{"formula": "Hf3GeO8", "sg": "Pmm2", "xc": "MACE-MPA-0 (machine-learned potential)", "unit-cell volume [Å³]": 133.7, "number of formula units Z": 1}
{"formula": "AuAl", "sg": "Cmmm", "xc": "rSCAN", "unit cell volume (Z = 2) [Å³]": 67.50, "volume per atom [Å³]": 16.88}
{"formula": "ThNi5", "sg": "P6/mmm", "xc": "DFT-r2SCAN", "conventional cell volume (Z = 1) [Å³]": 82.32}
{"formula": "ZrSn3O8", "sg": "P3m1", "xc": "MACE-MPA-0 (machine-learned potential)", "cell volume (12 atoms) [Å³]": 366.7}
{"formula": "Y4P3Bi", "sg": "Pm-3m", "xc": "DFT-HSE06", "unit-cell volume [Å³]": 198.9, "number of atoms in the cell": 8}
{"formula": "SnSi8C", "sg": "R3m", "xc": "DFT-r2SCAN", "cell volume V (hexagonal axes) [Å³]": 583.2, "number of atoms in the cell": 30, "volume per atom [Å³]": 19.44}
{"formula": "Sr4SnO5", "sg": "P4/nmm", "xc": "DFT-r2SCAN", "volume of the conventional unit cell [Å³]": 1415, "number of atoms in the cell": 80, "volume per atom [Å³]": 17.69}
{"formula": "AuF3 (gold(III) fluoride)", "sg": "P6_322", "xc": "PBEsol+D3(BJ)", "volume of the unit cell (8 atoms) [Å³]": 113.3}
{"formula": "InSiO3", "sg": "C2/c", "xc": "r2SCANh", "unit cell volume (40 atoms) [Å³]": 506.4}
{"formula": "ZB gallium arsenide", "xc": "MS2", "unit-cell volume (8 atoms) [Å³]": 183.9}
{"formula": "CsCu3Se3", "sg": "Pm-3n", "xc": "DFT-PBEsol", "volume of the conventional unit cell [Å³]": 308.3, "number of formula units Z": 2}
{"formula": "YPo", "sg": "Fm-3m", "xc": "DFT-PBEsol", "unit-cell volume (Z = 4) [Å³]": 244.5}